DFT results

Ti9C2N4 (P-3c1) was studied in r2SCAN, where its worst-axis resistivity scaling figure of merit ρ_0 × λ equals 17.4 ×10⁻¹⁶ Ω m². MnCo2AuN (P4/mmm) was studied in r2SCAN, where its worst-axis resistivity scaling figure of merit ρ_0 × λ equals 23.4 ×10⁻¹⁶ Ω m² and its transport spin polarization P_t equals 14 %. Within r2SCAN, Ir12BaB6 (R-3m) is found to have a worst-axis resistivity scaling figure of merit ρ_0 × λ of 16.9 ×10⁻¹⁶ Ω m². LaPdSi2 (Cmcm) was studied in r2SCAN, where its worst-axis resistivity scaling figure of merit ρ_0 × λ equals 26.6 ×10⁻¹⁶ Ω m². ZnCuNb (I4mm) was studied in r2SCAN, where its worst-axis resistivity scaling figure of merit ρ_0 × λ equals 17.1 ×10⁻¹⁶ Ω m². Zn2YBaGe2 (P63/mmc) was studied in r2SCAN, where its worst-axis resistivity scaling figure of merit ρ_0 × λ equals 77.6 ×10⁻¹⁶ Ω m² and its transport spin polarization P_t equals 34 %. Within r2SCAN, In2CuSc6 (P-62m) is found to have a worst-axis resistivity scaling figure of merit ρ_0 × λ of 78.0 ×10⁻¹⁶ Ω m² and a transport spin polarization P_t of 14 %. Ga2Zn3Mg8 (Cmmm) was studied in r2SCAN, where its worst-axis resistivity scaling figure of merit ρ_0 × λ equals 17.0 ×10⁻¹⁶ Ω m². Sn4Pt2CaSr (Amm2) was studied in r2SCAN, where its worst-axis resistivity scaling figure of merit ρ_0 × λ equals 22.5 ×10⁻¹⁶ Ω m². Within r2SCAN, Pt6NiCr2 (Fmmm) is found to have a worst-axis resistivity scaling figure of merit ρ_0 × λ of 16.5 ×10⁻¹⁶ Ω m². Within r2SCAN, Sn2In2Ba3 (C2/m) is found to have a worst-axis resistivity scaling figure of merit ρ_0 × λ of 82.1 ×10⁻¹⁶ Ω m². Within r2SCAN, Y3CaSe4 (Cmmm) is found to have a worst-axis resistivity scaling figure of merit ρ_0 × λ of 17.7 ×10⁻¹⁶ Ω m².